Formula & Space group & Case & Theory & Remark & Result \\
\hline
1T-titanium ditelluride & P-3m1, No. 164 & - & r2SCAN meta-GGA & - & density of states within about 0.2 eV of the Fermi energy 0.419 states/eV per atom; avg. Fermi velocity vF 4.044 10⁵ m/s \\
CsNiPb4 & I4/mcm, No. 140 & - & r2SCAN meta-GGA & - & theoretical density 8.35 g/cm3; energy above the convex hull of competing phases 91 meV per atom; atomisation energy per atom 2.86 eV/atom; density of states at the Fermi level 0.80 per eV per atom \\
YNi2(110) on a BeS(110) substrate & - & - & r²SCAN+rVV10 & this method failed a lab check: work of separation & separation work 1.80 J m⁻² \\
potassium peroxide & P63/mmc, No. 194 & - & GW (G0W0 from PBE) & - & computed band gap 5.09 eV \\
RbPuO3 & Pm-3m, No. 221 & - & r²SCAN+U & - & mean atomic volume 15.9 Å3/atom \\
PdIr3Se8 & C2/m, No. 12 & - & r²SCAN+rVV10 & - & palladium 4d occupation number per atom 8.8; occupied Pd 4d band center relative to the Fermi level -3.68 eV; iridium 5d occupation number per atom 7.6; occupied Ir 5d band center relative to the Fermi level -2.73 eV; selenium 4p occupation number per atom 4.2; occupied Se 4p band center relative to the Fermi level -3.52 eV \\
BaZn2Si2O7 & Cmcm, No. 63 & N substitutional on O, 8g site at (0.19, 0.97, 0.25) & r²SCAN with HSE06 band edges & - & ZPL energy for electron capture by the 0 charge state 2.83 eV; E_rel (e⁻ capture at q = 0) 1.30 eV; mean phonon energy ħω for electron capture at q = 0 68 meV; lower bound on the Huang–Rhys factor S for electron capture in charge state 0 19.1; classical electron capture barrier for charge state 0 0.45 eV; PL peak position for radiative electron capture by the 0 charge state 1.53 eV \\
TaWReBe & F-43m & (311) surface & r2SCAN meta-GGA & - & surface formation energy 2.10 J m⁻² \\
Ge2TeSe & R-3m, No. 166 & - & HSE06 hybrid DFT & - & computed smallest direct band-gap energy Eg,dir 0.53 eV \\
Li4FeTaO6 & C2, No. 5 & - & r²SCAN+U & - & principal component of the electric field gradient at the iron site 0.89 ×10²¹ V/m²; (Vxx − Vyy)/Vzz at the Fe site 0.20; principal component of the electric field gradient at the tantalum site 4.63 ×10²¹ V/m²; (Vxx − Vyy)/Vzz at the Ta site 0.80; magnitude of the Ta quadrupole coupling constant 355 MHz; highest-frequency Ta NQR line 70.8 MHz \\
AgCuZnSiTe4 & I-4, No. 82 & - & r²SCAN+rVV10 & - & rms atomic displacement of silver per Cartesian direction at 0 K 0.050 Å; rms atomic displacement of copper per Cartesian direction at 0 K 0.052 Å; rms atomic displacement of zinc per Cartesian direction at 0 K 0.052 Å; rms atomic displacement of silicon per Cartesian direction at 0 K 0.051 Å; rms atomic displacement of tellurium per Cartesian direction at 0 K 0.040 Å \\
CuCdGaS3 & Cm, No. 8 & Ga on the Cu site, in the growth regime where the defect forms most readily & r²SCAN with HSE06 band edges & further charges may be stable & formation energy in the +2 charge state with the Fermi level at the valence band maximum -0.76 eV; formation energy in the 0 charge state with the Fermi level at the valence band maximum 1.67 eV \\
LaYCrN4 & P21/m & (100) surface, 10.5 Å film & r2SCAN meta-GGA & - & average nearest-neighbor distance ⟨dNN⟩ 1.906 Å; slab thickness d between the centres of the outermost atoms 9.909 Å; minimum interatomic distance 1.698 Å \\
KSrCuI4 & P21/m, No. 11 & - & r²SCAN+rVV10 & - & magnitude of the Sr quadrupole coupling constant 30.1 MHz; highest-frequency Sr NQR line 4.85 MHz; principal component of the electric field gradient at the copper site -0.23 ×10²¹ V/m²; (Vxx − Vyy)/Vzz at the Cu site 0.98; magnitude of the Cu quadrupole coupling constant 1.20 MHz; highest-frequency Cu NQR line 0.692 MHz \\
MgZr2Mo(110) & P4/mmm, No. 123 & film thickness 7.2 Å & mBEEF & - & computed band gap 0.00 eV \\
GeAsN3 & P21, No. 4 & - & HSE06 hybrid DFT & - & computed smallest direct band-gap energy Eg,dir 4.19 eV; theoretical density 4.74 g/cm3; energy above the convex hull of competing phases 416 meV per atom \\